Calculated properties

ZnHfO3 in R-3 by hybrid DFT (HSE06) => unit cell volume (hexagonal axes, 30 atoms) 346.5 Å³
AuSbSr in No. 109 by r²SCAN+rVV10 => conventional cell volume 339.8 Å³, number of formula units Z 4
As2OTi6 in No. 12 by DFT (PBEsol) => cell volume V 256.0 Å³, number of formula units Z 2, volume per atom 14.22 Å³
Pd4Pt in No. 87 by MACE-MPA-0 (machine-learned potential) => unit-cell volume 154.5 Å³, number of formula units Z 2
Al2GeNi2Pt in No. 123 by DFT (r2SCAN) => unit cell volume 77.28 Å³, number of atoms in the cell 6, volume per atom 12.88 Å³
HfN4Nb2Ta in No. 25 by PET-OMAD-S (machine-learned potential) => volume of the conventional unit cell 87.12 Å³, number of atoms in the cell 8
CaCl6In2Pb in No. 146 by vdW-DF => unit-cell volume (hexagonal axes) 1026 Å³, number of formula units Z 3, volume per atom 34.20 Å³
MoCoPt2 in P4/mmm by DFT (PBEsol) => cell volume (Z = 1) 55.42 Å³
zinc-blende AlP in F-43m by optB86b-vdW => conventional cell volume 165.4 Å³, number of atoms in the cell 8, volume per atom 20.67 Å³
FeSi-type ReSi by r²SCAN+rVV10 => volume of the unit cell (Z = 4) 107.8 Å³
Ga2MnP4Zn2 in No. 156 by r²SCAN+rVV10 => unit cell volume (Z = 1) 169.2 Å³, volume per atom 18.80 Å³
Cd3MgSe4 in No. 121 by hybrid DFT (HSE06) => volume of the conventional unit cell 452.0 Å³, number of formula units Z 2, volume per atom 28.25 Å³
Ta2Te in No. 129 by r²SCAN+rVV10 => volume of the unit cell (Z = 2) 129.2 Å³
Al2AuLiSe4 in No. 121 by PET-MAD-S 1.6 (machine-learned potential) => volume of the unit cell (16 atoms) 375.8 Å³
O8PbSiSn2 in No. 12 by AM05 => conventional cell volume (24 atoms) 274.4 Å³, volume per atom 11.43 Å³
GeTi in No. 63 by optB88-vdW => unit cell volume 131.7 Å³, number of formula units Z 4
Y2O2IBr in C2/m by HSE06+D3(BJ) => cell volume 513.5 Å³, number of formula units Z 4
AlAsInP in No. 31 by DFT (PBEsol) => cell volume V (8 atoms) 191.6 Å³
layered α-AlLiO2 by DFT (PBEsol) => volume of the conventional unit cell (hexagonal axes) 97.50 Å³, number of atoms in the cell 12
Sn6S3SeTe2 in C2/m by DFT (r2SCAN) => unit cell volume 663.8 Å³, number of atoms in the cell 24
RuTi3 in No. 71 by DFT (PBEsol) => conventional cell volume 121.7 Å³, number of formula units Z 2
Cd2HgS2Se in No. 44 by r²SCAN+D3(BJ) => volume of the unit cell 315.5 Å³, number of formula units Z 2
AlMgY2 in No. 71 by DFT-LDA => unit cell volume (8 atoms) 188.3 Å³
Cr2MnRu3Ge2 in P-4m2 by DFT (PBEsol) => volume of the unit cell (8 atoms) 101.1 Å³